First-principles data

- MgSnSb2 [I-42d], C on Sb's site: r²SCAN+rVV10 with HSE06 band edges transition level above valence band (0/-1) 0.02 eV, transition level below conduction band (0/-1) 1.00 eV
- Sr₂GdBiO₆ [P2₁/c, #14], (113̄) surface plane: r2SCAN surface energy 1.1 J/m²
- Ag₅In₄ [P1̄, #2]: r2SCAN elastic constant (C44) 17.6 GPa, elastic constant (C55) 5.5 GPa, elastic constant (C66) 19.7 GPa, elastic constant (C14) 1.7 GPa, elastic constant (C15) -5.3 GPa, elastic constant (C16) -3.2 GPa
- La₄SbSeS₂ [P2/m, #10]: r²SCAN+rVV10 plasma frequency 3.00 eV, rms Fermi velocity 4.74 ×10⁵ m/s, resistivity times mean free path 27.3 ×10⁻¹⁶ Ω m², lowest plasma frequency 2.76 eV, highest plasma frequency 3.26 eV, resistivity times mean free path along best axis 23.3 ×10⁻¹⁶ Ω m²
- wurtzite AlN [P63mc], Be on Al's site next to Zn on Al's site: r2SCAN transition level above valence band (+1/0) -0.14 eV, transition level above valence band (0/-1) 0.38 eV, transition level above valence band (-1/-2) 1.34 eV
- BaP₃ [C2/m, #12], nitrogen dopant on a phosphorus site, crystallographic position 8j, x/a = 0.08, y/b = 0.27, z/c = 0.71: r²SCAN+rVV10 with HSE06 band edges transition level above valence band (+1/0) 0.17 eV, transition level below conduction band (+1/0) 0.99 eV
- Sr₄GeP₄ [P4₂/nmc, #137]: r²SCAN+rVV10 field gradient Vzz (Sr) -3.00 ×10²¹ V/m², field gradient's asymmetry (Sr) 0.64, quadrupole coupling size (Sr) 22.1 MHz, highest NQR line (Sr) 3.56 MHz, field gradient Vzz (Ge) 0.31 ×10²¹ V/m², field gradient's asymmetry (Ge) 0.00
- filled skutterudite YbCo₄P₁₂: r2SCAN mean Bader charge (Yb) 1.49 e, mean Bader charge (Co) 0.16 e, mean Bader charge (P) -0.18 e
- Ba₂PuSbO₆ [I4/m, #87]: r2SCAN electron mass (in the ab plane) 5.7 m_e, electron mass (along c) 1.0 m_e
- NdPtSb [P6₃mc, #186]: r2SCAN states at the Fermi level per eV per atom of its element (Nd 5d) 0.44, states at the Fermi level per eV per atom of its element (Pt 5d) 0.082, states at the Fermi level per eV per atom of its element (Sb 5s) 0.011, states at the Fermi level per eV per atom of its element (Sb 5p) 0.097
- ThCu₂Si₂ [I4/mmm, #139]: r2SCAN unscreened plasma energy of free electrons 3.72 eV, least unscreened plasma energy over polarisations 3.16 eV, lowest plasmon 15.92 eV, sunlight absorbed by an opaque piece 46 %, daylight through a 10 nm film 21 %, width of hyperbolic range 0.00 eV
- Hf₃PdAl₃ [Cmcm, #63]: r2SCAN calculated band gap 0.0 eV